Calculated properties

compound	symmetry	functional	result
InGaMgO4	R3m	PBEsol	unit cell volume (hexagonal axes) 245.0 Å³; number of atoms in the cell 21
PbCa2NP	P4/mmm	PBEsol	unit cell volume (Z = 1) 105.6 Å³; volume per atom 21.12 Å³
K5Pd7Sc5Te19	P3m1	r2SCAN+rVV10	unit cell volume 988.6 Å³; number of formula units Z 1
Mo2TeSe3	P3m1	r2SCAN+rVV10	cell volume V (6 atoms) 130.8 Å³
rock-salt GaN	Fm-3m, no. 225	HSE06	unit cell volume 74.57 Å³; number of formula units Z 4; volume per atom 9.321 Å³
orthorhombic Pb3O4	Pbam, no. 55	r2SCAN+rVV10	cell volume (Z = 2) 230.6 Å³; volume per atom 16.47 Å³
rhombohedral BaAl2O4	R-3, no. 148	r2SCAN	volume of the unit cell (hexagonal axes) 578.3 Å³; number of atoms in the cell 42
orthorhombic Hf5C4P	Immm, no. 71	r2SCAN+D3(BJ)-ATM	cell volume V 269.7 Å³; number of formula units Z 2
orthorhombic BaPb2F6	Immm, no. 71	AM05	volume of the unit cell 319.3 Å³; number of atoms in the cell 18; volume per atom 17.74 Å³
Ta2CSi	R-3m	PBEsol	cell volume (hexagonal axes) 166.0 Å³; number of atoms in the cell 12
FePt2Ni8	C2/m	MACE-MPA-0 (machine-learned potential)	conventional cell volume 263.6 Å³; number of atoms in the cell 22; volume per atom 11.98 Å³
rhombohedral La3BiO6	R-3, no. 148	PBEsol	conventional cell volume (hexagonal axes, Z = 6) 1065 Å³
hexagonal TiNbGeC	P63mc, no. 186	HSE06	unit-cell volume (8 atoms) 108.5 Å³; volume per atom 13.56 Å³
LiMoOsIn	F-43m	LDA	cell volume (16 atoms) 233.7 Å³
V2CrRh	P4/mmm	r2SCAN	unit-cell volume 53.88 Å³; number of atoms in the cell 4; volume per atom 13.47 Å³
tetragonal ZnAl2Se4	P-42m, no. 111	PBEsol	unit-cell volume (7 atoms) 163.7 Å³
rhombohedral ScInTe3	R3m, no. 160	r2SCAN+rVV10	unit cell volume (hexagonal axes) 494.7 Å³; number of atoms in the cell 15; volume per atom 32.98 Å³
rhombohedral Zr3V3N4	R32, no. 155	r2SCAN	unit cell volume (hexagonal axes) 360.2 Å³; number of formula units Z 3
orthorhombic NiSO4	Pnma, no. 62	r2SCAN+U	unit cell volume 264.5 Å³; number of formula units Z 4; volume per atom 11.02 Å³
Zr3MoCu2	P4/mmm	PBEsol	unit-cell volume (6 atoms) 103.9 Å³; volume per atom 17.31 Å³
cubic ScGaF6	Fm-3m, no. 225	SOGGA11	conventional cell volume 514.2 Å³; number of atoms in the cell 32; volume per atom 16.07 Å³
MAX-phase Zr2GaC	-	optB88-vdW	unit cell volume (8 atoms) 137.5 Å³
orthorhombic Ta2VC3	Immm, no. 71	PBEsol	conventional cell volume 124.2 Å³; number of formula units Z 2; volume per atom 10.35 Å³
ScRh3B2	P6/mmm	r2SCAN	volume of the unit cell (6 atoms) 75.30 Å³; volume per atom 12.55 Å³
orthorhombic Nb6TaAl	Cmmm, no. 65	PBEsol	cell volume V (Z = 2) 276.6 Å³
monoclinic LuAlTa2O8	P2, no. 3	r2SCAN	volume of the unit cell 134.6 Å³; number of formula units Z 1
orthorhombic MgHg4STe4	Imm2, no. 44	PBEsol	unit cell volume (20 atoms) 639.6 Å³
tetragonal Na4LiH5	I4/mmm, no. 139	PET-MAD-S 1.6 (machine-learned potential)	conventional cell volume (20 atoms) 252.6 Å³; volume per atom 12.63 Å³
triclinic NaHoF4	P-1, no. 2	r2SCAN0	unit cell volume (Z = 2) 164.3 Å³
triclinic C13H6S12	P-1, no. 2	r2SCAN+D4	unit cell volume (62 atoms) 941.0 Å³
rhombohedral NaSbSe2	R-3m, no. 166	HSE06	unit cell volume (hexagonal axes, Z = 3) 309.7 Å³
Pb2Be4O7	P63mc	r2SCAN	unit cell volume 253.0 Å³; number of formula units Z 2; volume per atom 9.730 Å³